When ZrTi2GaC [P4/mmm] is calculated with r2SCAN meta-GGA, the absorption cross section per unit volume of a small sphere in water from 400 to 700 nm is 9.8 μm²/μm³ and the absorption cross section per unit volume of a small sphere in water from 700 to 1350 nm is 4.8 μm²/μm³.
When CaCu<sub>2</sub>Zn<sub>5</sub> [Immm] is calculated with r2SCAN meta-GGA, the absorption cross section per unit volume of a small sphere in water from 400 to 700 nm is 18 μm²/μm³ and the absorption cross section per unit volume of a small sphere in water from 700 to 1350 nm is 1.7 μm²/μm³.
We ran r2SCAN meta-GGA on Al<sub>3</sub>C<sub>3</sub>Ti [P6<sub>3</sub>/mmc] and found that its absorption cross section per unit volume of a small sphere in water from 400 to 700 nm is 12 μm²/μm³ and its absorption cross section per unit volume of a small sphere in water from 700 to 1350 nm is 11 μm²/μm³.
When Zr2Te3 [C2/m] is calculated with r²SCAN+rVV10, the absorption cross section per unit volume of a small sphere in water from 400 to 700 nm is 16 μm²/μm³ and the absorption cross section per unit volume of a small sphere in water from 700 to 1350 nm is 7.6 μm²/μm³.
We ran r2SCAN meta-GGA on GeNdSi [Imma] and found that its absorption cross section per unit volume of a small sphere in water from 400 to 700 nm is 16 μm²/μm³ and its absorption cross section per unit volume of a small sphere in water from 700 to 1350 nm is 4.2 μm²/μm³.
We ran r2SCAN meta-GGA on Mg4Pd3Cu [R-3m] and found that its absorption cross section per unit volume of a small sphere in water from 400 to 700 nm is 30 μm²/μm³ and its absorption cross section per unit volume of a small sphere in water from 700 to 1350 nm is 1.2 μm²/μm³.
When O<sub>4</sub>SbSn [I4<sub>1</sub>md] is calculated with r2SCAN meta-GGA, the absorption cross section per unit volume of a small sphere in water from 400 to 700 nm is 11 μm²/μm³ and the absorption cross section per unit volume of a small sphere in water from 700 to 1350 nm is 20 μm²/μm³.
We ran r2SCAN meta-GGA on O<sub>6</sub>Ra<sub>3</sub>Tl<sub>2</sub> [I4/mmm] and found that its absorption cross section per unit volume of a small sphere in water from 400 to 700 nm is 7.7 μm²/μm³ and its absorption cross section per unit volume of a small sphere in water from 700 to 1350 nm is 3.7 μm²/μm³.